Within r2SCAN, the iron indium antimonide Fe4InSb12 (Im-3) is found to have a Fe–Sb nearest-neighbor distance of 2.59 Å and an In–Sb nearest-neighbor distance of 3.45 Å. Within r2SCAN, La5Al intermetallic (Cmmm) is found to have a La–Al nearest-neighbor distance of 3.47 Å and a closest La–La contact distance of 3.48 Å. Ti3V2Mo3 intermetallic (Immm) was studied in r2SCAN, where its V–Mo nearest-neighbor distance equals 2.43 Å and its Ti–Mo nearest-neighbor distance equals 2.63 Å. Ba2GdInS5 (Cmc21) was studied in r²SCAN+rVV10, where its In–S nearest-neighbor distance equals 2.40 Å, its Gd–S nearest-neighbor distance equals 2.66 Å and its Ba–S nearest-neighbor distance equals 3.14 Å. Mg2Au (P-62m) was studied in r2SCAN, where its Mg–Au nearest-neighbor distance equals 2.70 Å. HfTiIr4Zn2 intermetallic (P4/mmm) was studied in r2SCAN, where its Ir–Zn nearest-neighbor distance equals 2.64 Å, its Ti–Ir nearest-neighbor distance equals 2.64 Å and its Hf–Ir nearest-neighbor distance equals 2.71 Å. Within r²SCAN+U, the copper cadmium oxide Cu2CdO3 (Pmmn) is found to have a Cu–O nearest-neighbor distance of 1.92 Å and a Cd–O nearest-neighbor distance of 2.18 Å. the scandium cobalt telluride Sc7Co2Te2 (Imm2) was studied in r2SCAN, where its Sc–Co nearest-neighbor distance equals 2.59 Å and its Sc–Te nearest-neighbor distance equals 2.96 Å. Within r2SCAN, HfNiRuAl intermetallic (F-43m) is found to have a Hf–Ni nearest-neighbor distance of 2.67 Å, a Hf–Ru nearest-neighbor distance of 2.67 Å and a Ni–Al nearest-neighbor distance of 2.67 Å. BeP2N4 (beryllium phosphorus nitride) (R-3) was studied in r2SCAN, where its P–N nearest-neighbor distance equals 1.62 Å and its Be–N nearest-neighbor distance equals 1.72 Å. Within r2SCAN, Zr2Pd2AlSb (I-42d) is found to have a Zr–Pd nearest-neighbor distance of 2.66 Å, a Pd–Al nearest-neighbor distance of 2.69 Å and a Pd–Sb nearest-neighbor distance of 2.75 Å. HfWMn2 intermetallic (Fm-3m) was studied in r2SCAN, where its Hf–Mn nearest-neighbor distance equals 2.64 Å and its W–Mn nearest-neighbor distance equals 2.64 Å.